{"compound": "BaTe2O4F2·H2O", "space_group": "C2/c", "method": "r2SCAN+rVV10", "net moment [μB/formula unit]": 0.00}
{"compound": "FeMnSe2", "space_group": "#115", "method": "PBEsol+SOC", "remark": "other calculations of this phase find no net moment", "net moment [μB/formula unit]": 3.50}
{"compound": "YLiP2Se6", "space_group": "#163", "method": "r2SCAN+D4", "net moment [μB/formula unit]": 0.00}
{"compound": "Fe6Mn", "space_group": "#12", "method": "GGA-PBE", "remark": "doubtful; another spin order may be lower", "net moment [μB/formula unit]": 6.71}
{"compound": "V2Fe", "space_group": "Fmmm", "method": "DFT-LDA", "remark": "another spin order may be lower", "net moment [μB/formula unit]": 0.92}
{"compound": "MnCs3Cl5", "space_group": "#140", "method": "r2SCAN+U+rVV10", "remark": "the magnetic order is undecided", "net moment [μB/formula unit]": 0.00}
{"compound": "Be7PtIr4", "space_group": "#123", "method": "r2SCAN+rVV10", "net moment [μB/formula unit]": 0.00}
{"compound": "Co5Fe3", "space_group": "#139", "method": "optB86b-vdW+SOC", "remark": "another spin order may be lower", "net moment [μB/formula unit]": 15.13}